Calculated properties

monoclinic InLi7O4 (space group C2/m)
functional: SevenNet-l3i5 (machine-learned potential)
cell volume: 318.7 Å³
number of formula units Z: 2

rhombohedral CaAl2O(BO3)2 (space group R32)
functional: r2SCAN+rVV10
cell volume (hexagonal axes): 468.0 Å³
number of formula units Z: 3

orthorhombic La2SnSe4 (space group I212121)
functional: r2SCAN+rVV10
cell volume (Z = 4): 750.1 Å³
volume per atom: 26.79 Å³

BiSb3Se6 (space group P21/m)
functional: r2SCANh
cell volume: 593.2 Å³
number of atoms in the cell: 20
volume per atom: 29.66 Å³

trigonal MoSSe (space group P3m1)
functional: LDA
cell volume: 53.78 Å³
number of atoms in the cell: 3
volume per atom: 17.93 Å³

rhombohedral Ca2GeI6 (space group R-3m)
functional: PET-OMAD-S+D3(BJ) (machine-learned potential)
cell volume (hexagonal axes): 932.1 Å³
number of atoms in the cell: 27

Bi2Cu2Al2S3Cl8 (space group P63/m)
functional: r2SCAN+rVV10
cell volume: 842.2 Å³
number of atoms in the cell: 34

tetragonal Ta2AgCu5 (space group P4/mmm)
functional: BEEF-vdW
cell volume (8 atoms): 114.4 Å³

tetragonal K2TcBr4Cl2 (space group I4/mmm)
functional: r2SCAN+rVV10
cell volume (18 atoms): 516.4 Å³
volume per atom: 28.69 Å³

eta-AuSn4 (space group Ccce)
functional: HSE12s
cell volume: 507.1 Å³
number of atoms in the cell: 20

24R-SiC (space group R3m)
functional: PET-OMAD-S (machine-learned potential)
cell volume (hexagonal axes): 496.7 Å³
number of atoms in the cell: 48

orthorhombic BaCaZr2O6 (space group Amm2)
functional: PBE
cell volume (20 atoms): 296.4 Å³
volume per atom: 14.82 Å³